First-principles data

Compound	Space group	Method	Remark	Result
CoPdNi2N	P4/mmm	GGA-PBEsol	not the ground state	density 9.402 g/cm³; mean distance to the nearest neighbour 2.019 Å; lattice constant a 3.770 Å; lattice constant c 3.687 Å; mean distance from the Pd site to its 12 nearest neighbours 2.646 Å
CaFeTaO5	C2/c	r²SCAN+U	without LO-TO splitting	highest zone-center phonon frequency 900 cm-1